First-principles data

formula & symmetry & system & functional & result & measured \\
\hline
rock-salt NaBr & - & at 2 gigapascals & HSE06@PBE & computed minimum direct band gap 5.610 eV & NaBr (rock-salt, Fm-3m) at ambient pressure: band gap = 7.5 eV (approximate) \\
TiCoAl$_5$ & #123 & - & r²SCAN & electrical resistivity at 300 K 11.1 μΩ-cm & - \\
ThSe & #225 & - & r²SCAN+rVV10 & intermediate-to-maximum principal plasma frequency ratio 1 & - \\
Ca2Y2Te5 & P-3m1 & - & HSE & computed band gap 1.76 eV & - \\
PbEuZr2O6 & Imm2 & - & r²SCAN & largest local moment 6.69 μB; spontaneous magnetization 0.58 T; FM stabilisation energy against the most favourable competing order 2 meV per magnetic atom & - \\
CuRh$_3$ & #221 & - & GGA-PBEsol & formation enthalpy 0.12 eV per atom & - \\
NaNi$_2$O$_4$ & #12 & double counting: following, kelvin: 600 & PBEsol+DMFT at 600 K with no U on the anions, paramagnetic & DMFT gap in the paramagnetic phase 0.0 eV; m*/m$_{band}$ (DMFT) 1.6; DMFT Sommerfeld coefficient C$_{el}$/T per formula unit 22.4 mJ/(mol K²); largest long-lived local moment of the paramagnet along a single axis from dynamical mean-field theory 0.4 μB; largest single-axis instantaneous local moment from dynamical mean-field theory 1.24 μB & - \\
Cs$_2$TiCl$_6$ & #225 & - & GGA-PBEsol & frequency of the lowest Γ-point optical mode (negative values denote imaginary frequencies) 49.35 cm-1 & - \\
HfSiC$_2$ & #156 & biaxial ε$_∥$ = -0.8%, (0001) plane & HSE06@PBE & computed band gap 1.77 eV & - \\
plumboselite (Pb3O2(SeO3)) & Cmc21 & - & r²SCAN+rVV10 & mass density 7.51 g/cm3; energy above the convex hull of competing phases 65 meV atom⁻¹; E$_{coh}$ 4.08 eV per atom & density = 7.952 g/cm³ (plumboselite, orthorhombic, calculated from X-ray cell) \\
Cu$_2$ZnSnSe$_2$S$_2$ & #42 & - & HSE & computed direct gap E$_g$^dir 0.83 eV & - \\
hexagonal La$_2$O$_2$S & - & at 6 gigapascals & GGA-PBEsol & frequency of the lowest Γ-point optical mode (negative values denote imaginary frequencies) 113.2 cm-1; average lattice thermal conductivity at 300 K 18.35 W/(m K); κ$_L$ perpendicular to c at 300 K 19.91 W/(m K); c-axis lattice thermal conductivity at 300 K 15.23 W/(m K); mean phonon thermal conductivity κ$_{ph}$ at 300 K, excluding phonon-isotope scattering 18.38 W/(m K) & La2O2S (hexagonal, P-3m1) at ambient pressure: thermal conductivity = 0.05 W/(cm K) (single crystal) \\
Lu2MgBi3 & P63/mcm & - & r²SCAN & formation enthalpy -0.61 eV per atom & - \\
CsCu3CdF12 & R-3m & - & HSE & computed band gap 2.68 eV & - \\
Li$_2$BiInS$_4$ & #10 & - & r²SCAN & volume 20.2 Å³/atom & - \\
Ca4CdO5 & I4/m & carriers: electrons & a model fitted to full electron-phonon transport (PBEsol, on bands fitted to HSE06's) & maximum n-type power factor (direction-averaged, from a model fitted to full matrix elements) 3.3 μW/(cm K²) & - \\